First-principles data

r2SCAN run on ZrNF (P21/c, no. 14) finished: ΔHf = -2.84 eV atom⁻¹